{"compound": "PdCrSe4", "space_group": "P2/m", "system": "ferromagnetic (100) sheets with alternating magnetization", "method": "r²SCAN+rVV10", "net magnetic moment [μB per atom]": 0.00}
{"compound": "Na2Cr2SnS6", "space_group": "C2/m", "method": "DFT (r2SCAN)", "net magnetic moment [μB per atom]": 0.00}
{"compound": "Co21In2B6", "space_group": "Fm-3m", "method": "DFT (r2SCAN)", "net magnetic moment [μB per atom]": 0.99}
{"compound": "BiVF6", "space_group": "R-3", "system": "constrained to the BiCrF6 lattice", "method": "WC", "remark": "doubtful: it relaxed to a cell whose proportions differ from the given one's by over 8%", "net magnetic moment [μB per atom]": 0.25}
{"compound": "Ag8TlSe", "space_group": "Cmcm", "method": "r²SCAN+rVV10", "net magnetic moment [μB per atom]": 0.00}
{"compound": "CeRh2", "space_group": "Fd-3m", "method": "DFT (r2SCAN)", "net magnetic moment [μB per atom]": 0.25}
{"compound": "Fe6GaAl5", "space_group": "Cmmm", "method": "DFT (r2SCAN)", "net magnetic moment [μB per atom]": 0.00}
{"compound": "Sc2FeZn4Ge2", "space_group": "I4/mmm", "system": "constrained to the Sc2FeAl4Ge2 lattice", "method": "DFT-PBEsol", "net magnetic moment [μB per atom]": 0.22}
{"compound": "Zr2Te", "space_group": "P-62m", "method": "DFT (r2SCAN)", "remark": "the magnetic order is undecided", "net magnetic moment [μB per atom]": 0.11}
{"compound": "V3FeAl2C2", "space_group": "P3m1", "system": "-1% isotropic strain within the (0001) plane", "method": "DFT-PBEsol", "net magnetic moment [μB per atom]": 0.21}
{"compound": "Ag2CdSiTeSe3", "space_group": "Cm", "method": "DFT (r2SCAN)", "net magnetic moment [μB per atom]": 0.00}
{"compound": "MnMoN2", "space_group": "P6_3/mmc", "method": "DFT (r2SCAN)", "net magnetic moment [μB per atom]": 0.00}
{"compound": "Sc5Pd2Pt", "space_group": "I4/mcm", "method": "DFT (r2SCAN)", "net magnetic moment [μB per atom]": 0.06}
{"compound": "Sr2AgCu2V3O12", "space_group": "C2/c", "method": "r²SCAN+U", "net magnetic moment [μB per atom]": 0.00}
{"compound": "La2AlFeO6", "space_group": "Fm-3m", "system": "1 + 1 superlattice", "method": "vdW-DF2", "net magnetic moment [μB per atom]": 0.10}
{"compound": "TiV2S6", "space_group": "C2/m", "method": "r²SCAN+rVV10", "net magnetic moment [μB per atom]": 0.23}
{"compound": "BaMg2PtGa", "space_group": "P4/mmm", "method": "DFT (r2SCAN)", "net magnetic moment [μB per atom]": 0.18}
{"compound": "Li3UN3", "space_group": "I4mm", "method": "hybrid DFT (HSE06)", "net magnetic moment [μB per atom]": 0.00}
{"compound": "PuOF", "space_group": "P4/nmm", "method": "r²SCAN+SOC", "net magnetic moment [μB per atom]": 1.62}
{"compound": "Tc(HF2)F4", "space_group": "P-1", "method": "r²SCAN+rVV10", "net magnetic moment [μB per atom]": 0.25}
{"compound": "CaMnSb2", "space_group": "P4/nmm", "method": "TASK", "net magnetic moment [μB per atom]": 0.00}
{"compound": "CoNiRhPt", "space_group": "I-4m2", "method": "DFT (r2SCAN)", "net magnetic moment [μB per atom]": 1.12}
{"compound": "Tl2ReBr6", "space_group": "Fm-3m", "method": "r²SCAN+rVV10", "net magnetic moment [μB per atom]": 0.00}
{"compound": "PbMn2F8", "space_group": "I-42m", "method": "r²SCAN+U", "net magnetic moment [μB per atom]": 0.73}
{"compound": "Y2Hf2Cu2O", "space_group": "I4/mmm", "method": "DFT (r2SCAN)", "net magnetic moment [μB per atom]": 0.00}
{"compound": "Sr2PtInO6", "space_group": "P21/c", "method": "DFT (r2SCAN)", "net magnetic moment [μB per atom]": 0.10}
{"compound": "GdVO4", "space_group": "I41/amd", "system": "-2.4% uniaxial strain along [001]", "method": "DFT-PBEsol", "net magnetic moment [μB per atom]": 1.17}
{"compound": "Cr2OTeCl2", "space_group": "Pmmn", "system": "at 1 GPa", "method": "v2-sregTM", "net magnetic moment [μB per atom]": 1.08}
{"compound": "CuSnO2", "space_group": "Imma", "method": "HSEsol", "remark": "not the ground state", "net magnetic moment [μB per atom]": 0.25}
{"compound": "Ni2SiO4", "space_group": "Fd-3m", "system": "at 20 GPa", "method": "DFT (r2SCAN)", "net magnetic moment [μB per atom]": 0.57}
{"compound": "V2SSe2Te", "space_group": "P3m1", "method": "DFT (r2SCAN)", "net magnetic moment [μB per atom]": 0.40}
{"compound": "GaCrMoTe4", "space_group": "P-1", "method": "r²SCAN+rVV10", "remark": "the magnetic order is undecided", "net magnetic moment [μB per atom]": 0.44}